First-principles data

CaTi4(AsO4)6 (R-3)
functional: r²SCAN
energy above the ground-state hull: 0.0 meV per atom
E$_{coh}$: 5.19 eV/atom
mass per unit volume: 3.64 g/cm3

nickel metavanadate (P4$_{2}$/mnm, no. 136)
functional: r2SCAN+U
energy above the ground-state hull: 95 meV per atom
mass per unit volume: 4.83 g/cm3

K$_{2}$Hf$_{3}$OF$_{12}$ (R-3m, no. 166)
functional: r²SCAN
energy above the ground-state hull: 0.0 meV per atom
E$_{coh}$: 5.81 eV/atom
mass per unit volume: 5.87 g/cm3
formation energy with SOC: -3.912 eV/atom

monoclinic InGa2UCl8 (indium gallium uranium chloride) (No. 10)
functional: r2SCAN+rVV10
energy above the ground-state hull: 206 meV per atom
E$_{coh}$: 3.49 eV/atom
mass per unit volume: 3.37 g/cm3
formation energy with SOC: -1.400 eV/atom

double perovskite Eu$_{2}$HoTaO$_{6}$
functional: r²SCAN
remark: 4f levels left out
energy above the ground-state hull: 0.0 meV per atom
mass per unit volume: 8.96 g/cm3
total magnetization excluding the 4f moments of holmium: 0.00 μB per formula unit

ordered Cs$_{1.5}$Rb$_{0.5}$TcO$_{4}$ (C2/m, no. 12)
functional: r²SCAN
energy above the ground-state hull: 7 meV per atom
E$_{coh}$: 4.57 eV/atom
mass per unit volume: 4.30 g/cm3

Cd(H$_{2}$PO$_{3}$)$_{2}$·H$_{2}$O (P-1, no. 2)
functional: r2SCAN+rVV10
energy above the ground-state hull: 9 meV per atom
E$_{coh}$: 4.11 eV/atom
mass per unit volume: 3.00 g/cm3

LiZnCrF6 (P-31c)
functional: r2SCAN+U
energy above the ground-state hull: 0.0 meV per atom
mass per unit volume: 4.19 g/cm3

Li$_{10}$B$_{14}$O$_{25}$Cl$_{2}$ (F23, no. 196)
functional: r²SCAN
energy above the ground-state hull: 0.0 meV per atom
E$_{coh}$: 6.01 eV/atom
mass per unit volume: 2.60 g/cm3

RbNaSO$_{4}$ (P31c, no. 159)
functional: r²SCAN
energy above the ground-state hull: 24 meV per atom
E$_{coh}$: 4.29 eV/atom
mass per unit volume: 2.84 g/cm3

Y$_{2}$InNpO$_{8}$ (Cmmm, no. 65)
functional: r²SCAN
energy above the ground-state hull: 93 meV per atom
E$_{coh}$: 6.10 eV/atom
mass per unit volume: 6.36 g/cm3
formation energy with SOC: -2.992 eV/atom

TbYO$_{2}$(O$_{2}$) (Cm, no. 8)
functional: r²SCAN
remark: 4f levels left out
energy above the ground-state hull: 1 meV per atom
mass per unit volume: 6.68 g/cm3

gold difluoride (Cmce, no. 64)
functional: r2SCAN+rVV10
energy above the ground-state hull: 71 meV per atom
E$_{coh}$: 2.83 eV/atom
mass per unit volume: 8.77 g/cm3
formation energy with SOC: -0.975 eV/atom

Ca$_{2}$MnSbO$_{6}$ (P-1, no. 2)
functional: r2SCAN+U
energy above the ground-state hull: 0.0 meV per atom
mass per unit volume: 5.00 g/cm3
formation energy with SOC: -2.539 eV/atom

monoclinic K3UTe4 (potassium uranium telluride) (No. 13)
functional: r2SCAN+rVV10
energy above the ground-state hull: 28 meV per atom
E$_{coh}$: 3.50 eV/atom
mass per unit volume: 4.67 g/cm3
formation energy with SOC: -1.160 eV/atom

FrSnBr3 (Pm-3m)
functional: r2SCAN+rVV10
energy above the ground-state hull: 0.0 meV per atom
mass per unit volume: 4.99 g/cm3
formation energy with SOC: -1.332 eV/atom